r2SCAN gives hexagonal Al₆CaCu₄ in P-6m2, no. 187 a total magnetic moment per atom of 0.00 μB per atom.
r²SCAN+U gives monoclinic Li₂Ni₂O₁₂S₃ in C2/c, no. 15 a total magnetic moment per atom of 0.00 μB per atom.
r2SCAN gives Cu8NiIn7Te16 in P-4 a total magnetic moment per atom of 0.00 μB per atom.
rMGGAC predicts that CsReF6 in R-3 has a total magnetic moment per atom of 0.25 μB per atom.